First-principles data

monoclinic nickel tungstate (NiWO$_4$) [P2$_1$/c] was studied in PET-OMat-S (machine-learned potential), where its unit cell volume equals 137.0 Å³, its number of atoms in the cell equals 12 and its volume per atom equals 11.42 Å³. triclinic Na$_3$P$_2$S$_6$Cl [P1] was studied in r2SCAN+rVV10, where its cell volume V equals 288.0 Å³ and its number of formula units Z equals 1. Within r2SCAN+rVV10, rhombohedral mercury zinc selenide (HgZnSe$_2$) [R3m] is found to have a volume of the unit cell (hexagonal axes, 12 atoms) of 306.5 Å³. orthorhombic intermetallic Ta$_3$Nb$_4$W [Pmmm] was studied in r2SCAN, where its unit cell volume equals 141.8 Å³ and its number of atoms in the cell equals 8. Within LDA, rhombohedral Sb$_2$ScFeO$_6$ [R3m] (remark: not the ground state) is found to have a unit cell volume (hexagonal axes, Z = 3) of 398.4 Å³. Within r2SCAN, polarite (PdBi) is found to have a unit-cell volume (32 atoms) of 688.9 Å³. C16H40Br6Mg4O5 [I-4] was studied in r2SCAN+rVV10, where its unit-cell volume equals 1563 Å³ and its number of atoms in the cell equals 142. Within BEEF-vdW, triclinic PbSn$_5$C$_4$Ge$_2$ [P1] is found to have a cell volume of 253.7 Å³ and a number of atoms in the cell of 12. Within PBE, tetragonal PbTiO3 [P4mm] (remark: doubtful: it relaxed to a cell whose proportions differ from the given one's by over 8%) is found to have a cell volume V (Z = 1) of 70.27 Å³. Within PBEsol, rhombohedral AlIn$_4$N$_4$Sb [R3m] is found to have a cell volume V (hexagonal axes) of 526.9 Å³ and a number of atoms in the cell of 30. Within LDA, trigonal intermetallic Ba$_2$SrBi$_2$ [P-3m1] is found to have a cell volume (Z = 1) of 209.0 Å³. NaRhF6 [C2/m] was studied in r2SCAN, where its unit cell volume equals 249.8 Å³, its number of formula units Z equals 2 and its volume per atom equals 15.61 Å³. Within PBE+U, hexagonal cesium manganese tin oxide (Cs$_2$MnSn$_3$O$_9$) [P6$_3$/mmc] is found to have a unit cell volume (30 atoms) of 474.9 Å³. Within r2SCAN, rhombohedral sodium titanium iridium sulfide (Na$_3$TiIr$_3$S$_8$) [R-3m] is found to have a unit cell volume (hexagonal axes) of 853.2 Å³, a number of atoms in the cell of 45 and a volume per atom of 18.96 Å³. Within PBEsol, Cr6Al2GaC3 [C2/m] is found to have a volume of the unit cell of 262.7 Å³ and a number of formula units Z of 2. ScYAl2O6 [P-3m1] was studied in PET-OMat-S (machine-learned potential), where its unit cell volume equals 113.0 Å³ and its number of atoms in the cell equals 10.